- monoclinic NaTm(SO4)2 (P2_1/m, No. 11): r²SCAN C44 20.1 GPa, C55 34.1 GPa, C66 19.7 GPa, C15 -0.4 GPa, C25 4.8 GPa, C35 8.4 GPa